Computed values

With r2SCAN+D3(BJ), we obtain for AlTi2C [R3m, No. 160] a cell volume per atom of 14 A^3/atom.
With HSE06+D3, we obtain for ScSeF [C2/m] (+2.25% biaxial strain in the (001) plane) a cell volume per atom of 18 A^3/atom.
With r²SCAN, we obtain for AlVZr [Imma, No. 74] a cell volume per atom of 18 A^3/atom.
Calculations on CuPtLaCa [Amm2, No. 38] with r²SCAN yield a cell volume per atom of 24 A^3/atom.
With r2SCAN+rVV10, we obtain for Rb2GeTeSeS [C2/m, No. 12] a cell volume per atom of 35 A^3/atom.
Calculations on Ag2LaSrSi2 [Pmma, No. 51] with PBEsol yield a cell volume per atom of 23 A^3/atom.
With r²SCAN, we obtain for Al3Zr6BC7 [R3m, No. 160] a cell volume per atom of 13 A^3/atom.
With r2SCAN+rVV10, we obtain for ZrU2Cs2Se6 [C2/m, No. 12] a cell volume per atom of 34 A^3/atom.
With SCAN+rVV10, we obtain for PtCaSiGe2 [I4mm, No. 107] ((110) plane strained biaxially by -1.2%) a cell volume per atom of 18 A^3/atom.
With r²SCAN, we obtain for CaLa2Cu [Cmcm] a cell volume per atom of 31 A^3/atom.
With r2SCAN-L, we obtain for WGe [P4/nmm] a cell volume per atom of 15 A^3/atom.
With HISS, we obtain for Sn8PtNi7 [P-3m1, No. 164] (-2.25% uniaxial deformation along [1-100]) a cell volume per atom of 17 A^3/atom.